DFT results

Task: estimate the r²SCAN+rVV10 result for a RhTe(10-11) [P63/mmc]/TiSe2(0001) [P-3m1] stack.
Answer: work of separation (WoS) 0.388 J/m2, shortest interfacial contact distance 2.47 Å and work function difference (RhTe minus TiSe2) -0.787 eV

Q: What does r²SCAN+rVV10 with HSE06 band edges give for Cd vacancy in Ag2CdGeTe2Se2 [C2] (in the growth that favours it most)?
A: The defect formation enthalpy with the Fermi energy at midgap is 1.14 eV.